With r2SCAN, we obtain for Fr2RbScF6 (space group Fm-3m) a Fr-site V_zz of 0.00 ×10²¹ V/m², a Rb-site V_zz of 0.00 ×10²¹ V/m², a Sc-site V_zz of 0.00 ×10²¹ V/m², a F-site V_zz of 1.53 ×10²¹ V/m² and a (V_xx − V_yy)/V_zz at the F site of 0.00. With r2SCAN+rVV10, we obtain for InAs(110) covered by monoclinic MoTe2(001) (remark: this method failed a lab check: work of separation) a work of separation of 0.25 J m⁻². Calculations on BeZnTe2 (space group Pmn2_1) with PET-OMat-S+D3(BJ) (machine-learned potential) yield an arithmetic mean of the Voigt and Reuss shear moduli of 30.07 GPa, a Young's modulus (Voigt–Reuss–Hill average) of 76.13 GPa, a structural energy difference relative to the P-4m2 form of -6.20 meV atom⁻¹, a ν_H of 0.266, an isotropic aggregate V_P of 4.133 km/s and an isotropic aggregate V_S of 2.334 km/s. Calculations on Ba2ErNpS6 (space group P21/c) with r2SCAN+rVV10 yield a number of electrons in occupied 5p states per Ba atom of 6.0, an occupied Ba 5p band center relative to the valence band maximum of -12.09 eV, a number of electrons in occupied 5d states per Er atom of 1.9, a number of electrons in occupied 6d states per Np atom of 2.7, a number of electrons in occupied 5f states per Np atom of 3.9 and an occupied Np 5f band center relative to the valence band maximum of -1.06 eV. With PBEsol, we obtain for KRhO2 (space group Fd-3m) a volume of 12.1 Å³ per atom. Calculations on C2Cl4N3P (space group Cmcm) (at a pressure of 6 GPa) with r2SCAN+D3(BJ) yield a first-shell Cl bond distance (max.) of 1.951 angstrom and a volumetric strain of -19.34 %. Calculations on the Sb(0001)/TiO2-terminated BaTiO3(001) interface with r2SCAN+rVV10 with HSE06 band edges yield an n-type SBH of 0.558 eV. With r2SCAN+rVV10, we obtain for Rh2P(110) covered by AuZn(110) a work of separation of 2.71 J m⁻², a shortest nearest-neighbor distance across the interface of 2.49 angstrom and a CPD of 0.02 eV. With r2SCAN, we obtain for Sr3Pd2Au9 (space group Immm) an average imaginary part of the interband relative permittivity (800–2500 nm) of 28. With r2SCAN, we obtain for HfNiGe (space group Pnma) an absorptive part of the interband relative permittivity at 3 eV of 14 and an absorptive part of the interband relative permittivity at 5 eV of 9.6. Calculations on BaPtZnGe2 (space group I-4m2) with r2SCAN yield an unscreened intraband plasma energy of 4.52 eV, a minimum unscreened ħω_p over polarizations of 4.10 eV, a lowest plasmon energy ħω_pl of 12.52 eV, an α_s (opaque sample) of 46 %, a luminous transmittance T_lum for a 10 nm thin film of 23 % and a width of the hyperbolic frequency range of 0.00 eV. Calculations on the AuSn (110) surface (space group Pnma) (9.9 Å thin film) with PBEsol yield a ⟨d_NN⟩ of 2.778 angstrom, a separation of the film's two opposite outermost atomic planes of 8.797 angstrom and a shortest interatomic distance of 2.767 angstrom.